TaMn₃ [Fm3̄m, no. 225] by r2SCAN => net moment 0.30 μB per atom
ε-FeSi [P2₁3, no. 198] by optB88-vdW => net moment 0.00 μB per atom [experimental value: FeSi (phase not stated): saturation moment per atom 0.1 μB (5 K, disordered alloy, per Fe atom, magnetisation measurements)]